Calculated properties

CaB4O7 [P21/c]
functional: rev-vdW-DF2
cell volume V (Z = 8): 949.4 Å³

hexagonal Ba2Ni [P6_3mc]
functional: r2SCAN+rVV10
cell volume V (6 atoms): 249.2 Å³

orthorhombic MgO2Zn [Pmmn]
functional: GGA-PBEsol
cell volume V (8 atoms): 76.37 Å³
volume per atom: 9.546 Å³

pyrite-type zinc diselenide
functional: r²SCAN
cell volume V (12 atoms): 250.9 Å³

orthorhombic B2Ni5Sc [Immm]
functional: r²SCAN
cell volume V: 166.6 Å³
number of formula units Z: 2
volume per atom: 10.41 Å³

MgZn4O5 [I-4m2]
functional: HSE
cell volume V: 238.2 Å³
number of formula units Z: 2

CuScSe2 [I-42d]
functional: PET-OMat-S (machine-learned potential)
cell volume V: 394.3 Å³
number of formula units Z: 4
volume per atom: 24.65 Å³

LaCdGa [P63/mmc]
functional: GGA-PBEsol
cell volume V (Z = 2): 147.1 Å³